We ran r²SCAN with HSE06 band edges on O vacancy in Sr2ZrO4 [Pbam] (site 4g at 0.21 0.05 0) (remark: further charges may be stable) and found that its zero-phonon energy for hole capture at a centre of charge +1 is 3.15 eV, its mean phonon energy ħω for hole capture at q = +1 is 48 meV and its vertical emission energy for radiative hole capture by the +1 state is 2.13 eV.